* Sr₅Cd₂Sb₅F (Cmcm): r2SCAN+rVV10 plasma frequency ω_p 0.80 eV, √⟨v_F²⟩ 3.36 ×10⁵ m/s, ρ_0λ product 275 ×10⁻¹⁶ Ω m², lowest plasma frequency ω_p 0.19 eV, ω_p,max 1.07 eV, resistivity × MFP along the best axis 165 ×10⁻¹⁶ Ω m²
* La₆Au₃N₂ (I4/mmm): r²SCAN plasma frequency ω_p 3.03 eV, √⟨v_F²⟩ 3.00 ×10⁵ m/s, ρ_0λ product 18.3 ×10⁻¹⁶ Ω m², lowest plasma frequency ω_p 0.91 eV, ω_p,max 3.66 eV, resistivity × MFP along the best axis 12.8 ×10⁻¹⁶ Ω m²
* CaFeAl₄ (Pmma): r²SCAN plasma frequency ω_p 2.50 eV, √⟨v_F²⟩ 3.88 ×10⁵ m/s, ρ_0λ product 32.5 ×10⁻¹⁶ Ω m², lowest plasma frequency ω_p 1.51 eV, ω_p,max 3.39 eV, resistivity × MFP along the best axis 16.9 ×10⁻¹⁶ Ω m²
* Sc₃ZrPt₁₂ (P4/mmm): r²SCAN plasma frequency ω_p 3.85 eV, √⟨v_F²⟩ 3.90 ×10⁵ m/s, ρ_0λ product 15.2 ×10⁻¹⁶ Ω m², lowest plasma frequency ω_p 3.28 eV, ω_p,max 4.10 eV, resistivity × MFP along the best axis 13.4 ×10⁻¹⁶ Ω m²
* Mg₆NiCu₅ (Immm): r²SCAN plasma frequency ω_p 7.11 eV, √⟨v_F²⟩ 9.38 ×10⁵ m/s, ρ_0λ product 9.45 ×10⁻¹⁶ Ω m², lowest plasma frequency ω_p 6.89 eV, ω_p,max 7.27 eV, resistivity × MFP along the best axis 9.17 ×10⁻¹⁶ Ω m²
* MnAl (Pnma): r²SCAN plasma frequency ω_p 4.70 eV, √⟨v_F²⟩ 5.26 ×10⁵ m/s, ρ_0λ product 14.0 ×10⁻¹⁶ Ω m², lowest plasma frequency ω_p 3.87 eV, ω_p,max 5.72 eV, resistivity × MFP along the best axis 9.12 ×10⁻¹⁶ Ω m²
* CaAu₈In₃ (R3m): r²SCAN plasma frequency ω_p 4.54 eV, √⟨v_F²⟩ 5.33 ×10⁵ m/s, ρ_0λ product 14.8 ×10⁻¹⁶ Ω m², lowest plasma frequency ω_p 4.46 eV, ω_p,max 4.59 eV, resistivity × MFP along the best axis 14.3 ×10⁻¹⁶ Ω m²
* La₂PdAl₃ (R-3m): r²SCAN plasma frequency ω_p 4.19 eV, √⟨v_F²⟩ 5.22 ×10⁵ m/s, ρ_0λ product 15.7 ×10⁻¹⁶ Ω m², lowest plasma frequency ω_p 4.01 eV, ω_p,max 4.53 eV, resistivity × MFP along the best axis 13.4 ×10⁻¹⁶ Ω m²